[r2SCAN meta-GGA] InMgBa [Pnma]: energy above the ground-state hull = 25 meV atom⁻¹, cohesive energy per atom = 2.46 eV per atom, total DOS at the Fermi energy = 0.97 per eV per atom, bare Sommerfeld coefficient = 6.90 mJ/(mol K²), crystal density = 4.57 g/cm^3
[r2SCAN meta-GGA] CaBe2Ge2-type Pd2SrSb2: energy above the ground-state hull = 0.0 meV atom⁻¹, cohesive energy per atom = 3.85 eV per atom, total DOS at the Fermi energy = 0.41 per eV per atom, bare Sommerfeld coefficient = 4.85 mJ/(mol K²), crystal density = 7.70 g/cm^3, energy of formation including the spin-orbit interaction = -0.823 eV per atom [observed: Sommerfeld coefficient 13.1 mJ/(mol K²) (CaBe2Ge2 type, low-temperature superconducting phase (LSP), polycrystal, specific heat)]
[r2SCAN meta-GGA] Eu4Ge3Si [Pmm2]: energy above the ground-state hull = 4 meV atom⁻¹, cohesive energy per atom = 3.90 eV per atom, total DOS at the Fermi energy = 0.79 per eV per atom, bare Sommerfeld coefficient = 14.80 mJ/(mol K²), crystal density = 6.86 g/cm^3
[r2SCAN meta-GGA] Sr2AgAu6Ga [C2/m]: energy above the ground-state hull = 84 meV atom⁻¹, cohesive energy per atom = 3.46 eV per atom, total DOS at the Fermi energy = 0.31 per eV per atom, bare Sommerfeld coefficient = 7.4 mJ/(mol K²), crystal density = 10.77 g/cm^3, energy of formation including the spin-orbit interaction = -0.482 eV per atom
[r2SCAN meta-GGA] NiHfSb [P-6m2]: energy above the ground-state hull = 217 meV atom⁻¹, cohesive energy per atom = 4.95 eV per atom, total DOS at the Fermi energy = 0.68 per eV per atom, bare Sommerfeld coefficient = 4.83 mJ/(mol K²), crystal density = 10.92 g/cm^3, energy of formation including the spin-orbit interaction = -0.427 eV per atom
[r2SCAN meta-GGA] Zn2CuRh5B2 [P4/mbm]: energy above the ground-state hull = 36 meV atom⁻¹, cohesive energy per atom = 4.99 eV per atom, total DOS at the Fermi energy = 0.38 per eV per atom, bare Sommerfeld coefficient = 8.9 mJ/(mol K²), crystal density = 9.98 g/cm^3
[r2SCAN meta-GGA] Pt3La4Te [P6_3/mmc]: energy above the ground-state hull = 21 meV atom⁻¹, cohesive energy per atom = 5.78 eV per atom, total DOS at the Fermi energy = 0.19 per eV per atom, bare Sommerfeld coefficient = 3.52 mJ/(mol K²), crystal density = 9.00 g/cm^3, energy of formation including the spin-orbit interaction = -1.356 eV per atom
[r2SCAN meta-GGA] In4Li5 [P-3m1]: energy above the ground-state hull = 0.0 meV atom⁻¹, cohesive energy per atom = 2.32 eV per atom, total DOS at the Fermi energy = 0.15 per eV per atom, bare Sommerfeld coefficient = 3.24 mJ/(mol K²), crystal density = 4.72 g/cm^3